{"formula": "monoclinic Ni6Zr2HfSc3", "sg": "No. 12", "xc": "DFT (PBEsol)", "density of states within about 0.4 eV of the Fermi energy [states/eV per atom]": 0.886}
{"formula": "tetragonal InBaP", "sg": "No. 129", "case": "V_Ba^{0} center, 24 atoms/cell", "xc": "OFR2", "density of states within about 0.4 eV of the Fermi energy [states/eV per atom]": 0.490}